1. Sn₂Ge₃Se₆ (C2, monoclinic): r2SCAN meta-GGA near-Fermi-level density of states (DOS, window half-width ≈ 0.4 eV) 0.301 states/eV per atom, Γ-point frequency of the computational cell's topmost phonon branch 195.3 cm-1, mixing energy relative to Sn₅Se₆ and Ge₅Se₆ in the C2/m structure -4.651 meV atom⁻¹
2. TiMo (Pmmn, orthorhombic), neutral Ti on the Mo site (8-fold site), 32 atoms per supercell: HSE06 hybrid DFT near-Fermi-level density of states (DOS, window half-width ≈ 0.4 eV) 0.727 states/eV per atom
3. Cd₄SnSe₅ (C2/m, monoclinic), substitutional Al on the Cd site (site 1 of 2), 1 of 12 replaced: DFT (PBEsol) near-Fermi-level density of states (DOS, window half-width ≈ 0.4 eV) 0.096 states/eV per atom
4. Cs2OsCl5Br (I4mm): r²SCAN+D3(BJ)-ATM (remark: doubtful: the cell's symmetry or starting geometry may have kept it from a lower structure) near-Fermi-level density of states (DOS, window half-width ≈ 0.4 eV) 0.360 states/eV per atom, spin polarisation of the electronic states near the Fermi level -99.47 %
5. AuAgCuIn (P3m1, trigonal), neutral Cu on the Ag site, 36 atoms per supercell: r²SCAN+SOC near-Fermi-level density of states (DOS, window half-width ≈ 0.4 eV) 0.274 states/eV per atom
6. MnMoCo₆Ga₄ (I4/mmm, tetragonal): DFT (PBEsol) near-Fermi-level density of states (DOS, window half-width ≈ 0.4 eV) 0.718 states/eV per atom, spin polarisation of the electronic states near the Fermi level 16.84 %, maximum local spin moment 2.968 μB
7. orthorhombic MnAl₆, uniaxial strain ∥ [010]: -2.4%: r²SCAN-L near-Fermi-level density of states (DOS, window half-width ≈ 0.4 eV) 0.317 states/eV per atom
8. Sn₆S₅ (C2/m, monoclinic), uniaxial strain ∥ [001]: -0.8%: MVS near-Fermi-level density of states (DOS, window half-width ≈ 0.4 eV) 0.254 states/eV per atom
9. SrLa₅Au₆ (C2/m, monoclinic), substitutional Pt on the Au site (next to 6 Au, 6 La and 2 Sr), 1 of 18 replaced: r2SCAN meta-GGA near-Fermi-level density of states (DOS, window half-width ≈ 0.4 eV) 0.760 states/eV per atom
10. Hf₄Zr₃N₈ (C2/m, monoclinic), substitutional Mo on the Zr site (site 2 of 2), 1 of 6 replaced: HSE06 hybrid DFT near-Fermi-level density of states (DOS, window half-width ≈ 0.4 eV) 0.222 states/eV per atom
11. Fe₂B₃ (P6₃/mmc, hexagonal): HSE06 hybrid DFT near-Fermi-level density of states (DOS, window half-width ≈ 0.4 eV) 0.226 states/eV per atom
12. TaRh₇ (Fm3̄m, cubic): r2SCAN meta-GGA near-Fermi-level density of states (DOS, window half-width ≈ 0.4 eV) 1.000 states/eV per atom